First-principles data

SrMnRhO6 (space group P312), at 300 K
functional: r2SCAN meta-GGA
cubic forces at classical thermal displacements percent of harmonic: 16
four phonon percent of heat carrying phonons scattering: 6
tunnelling percent of conductivity: 3

AlSb (space group P42/mnm), at 300 K
functional: r2SCAN+rVV10
cubic forces at classical thermal displacements percent of harmonic: 18
four phonon percent of heat carrying phonons scattering: 12
tunnelling percent of conductivity: 0.00

As1 Be1 P1 Sn1 (space group #24), at T = 300 K
functional: r2SCAN meta-GGA
cubic forces at classical thermal displacements percent of harmonic: 16
four phonon percent of heat carrying phonons scattering: 6
tunnelling percent of conductivity: 0.00

pilsenite (Bi4Te3) (space group R-3m), at 300 K
functional: r2SCAN+rVV10
cubic forces at classical thermal displacements percent of harmonic: 21
tunnelling percent of conductivity: 7

skutterudite Sn3Ir2Se3 (space group R-3), at 600 K
functional: r2SCAN meta-GGA
cubic forces at classical thermal displacements percent of harmonic: 20
four phonon percent of heat carrying phonons scattering: 4
tunnelling percent of conductivity: 6

CaGeO3 (space group C2/c), at 600 K
functional: r2SCAN meta-GGA
cubic forces at classical thermal displacements percent of harmonic: 23
four phonon percent of heat carrying phonons scattering: 17
tunnelling percent of conductivity: 26

CdSbP (space group C2), at 600 K
functional: r2SCAN+rVV10
cubic forces at classical thermal displacements percent of harmonic: 27
four phonon percent of heat carrying phonons scattering: 17
tunnelling percent of conductivity: 8

As1 Cu1 Sr1 (space group #194), at T = 600 K
functional: r2SCAN meta-GGA
cubic forces at classical thermal displacements percent of harmonic: 28
four phonon percent of heat carrying phonons scattering: 12
tunnelling percent of conductivity: 4